Computed values

Task: estimate the r²SCAN result for Y3NiPt2 [P21/m].
Answer: interband ε2 (3 eV) 11 and interband ε2 (5 eV) 7.1

Task: estimate the r²SCAN result for ScRhAu2 [P4/mmm].
Answer: interband ε2 (3 eV) 21 and interband ε2 (5 eV) 5.8

Q: What does r²SCAN give for Ta3RuRh2 [Imma]?
A: The interband ε2 (3 eV) is 24 and the interband ε2 (5 eV) is 13.

Task: estimate the r²SCAN result for La2Mg4PdAu [Amm2].
Answer: interband ε2 (3 eV) 7.2 and interband ε2 (5 eV) 5.3

Task: estimate the r²SCAN result for Zr2CP [R-3m].
Answer: interband ε2 (3 eV) 14 and interband ε2 (5 eV) 9.5

Q: What does r²SCAN give for NbNiGe [I4/mmm]?
A: The interband ε2 (0.5 eV) is 51, the interband ε2 (0.75 eV) is 46, the interband ε2 (1 eV) is 28, the interband ε2 (1.25 eV) is 28, the interband ε2 (1.5 eV) is 28 and the interband ε2 (2 eV) is 24.

Task: estimate the r²SCAN result for Ca3AgAl3Sn2 [P-62m].
Answer: interband ε2 (0.5 eV) 8.6, interband ε2 (0.75 eV) 14, interband ε2 (1 eV) 52, interband ε2 (1.25 eV) 41, interband ε2 (1.5 eV) 28 and interband ε2 (2 eV) 29

Task: estimate the r²SCAN result for Ca2Pd2Sb [C2/c].
Answer: interband ε2 (3 eV) 8.3 and interband ε2 (5 eV) 5.8

Task: estimate the r²SCAN result for Sr2AgAu7 [P-4m2].
Answer: interband ε2 (3 eV) 7.4 and interband ε2 (5 eV) 5.9

Q: What does r²SCAN give for Ba2Pt2Zn [Fdd2]?
A: The interband ε2 (0.5 eV) is 57, the interband ε2 (0.75 eV) is 39, the interband ε2 (1 eV) is 31, the interband ε2 (1.25 eV) is 24, the interband ε2 (1.5 eV) is 16 and the interband ε2 (2 eV) is 11.

Q: What does r²SCAN give for Ga2Al2Sn [P4/mbm]?
A: The interband ε2 (0.5 eV) is 222, the interband ε2 (0.75 eV) is 157, the interband ε2 (1 eV) is 110, the interband ε2 (1.25 eV) is 65, the interband ε2 (1.5 eV) is 45 and the interband ε2 (2 eV) is 18.

Task: estimate the r2SCAN+rVV10 result for Ca2AgSb [Fm-3m].
Answer: interband ε2 (3 eV) 14 and interband ε2 (5 eV) 3.9